First-principles data

Q: What does r2SCAN+rVV10 give for Ag5S3 (space group Amm2)?
A: The unit cell volume is 946.6 Å³ and the number of atoms in the cell is 48.

Q: What does PBEsol give for TiV3O8 (space group C2/m)?
A: The unit cell volume (24 atoms) is 235.3 Å³ and the volume per atom is 9.805 Å³.